DFT results

Formula & Space group & Method & min. internuclear distance [Å] \\
\hline
ordered Ga$_{0.4}$Al$_{0.6}$P & C2, monoclinic & HSE & 2.366 \\
AuInTe$_{2}$ & P2$_{1}$, monoclinic & GGA-PBEsol & 2.630 \\